Within r2SCAN0, C15 ZrCo2 [Fd-3m] is found to have a local spin moment on Zr of 0.76 μB and a local spin moment on Co of 2.14 μB.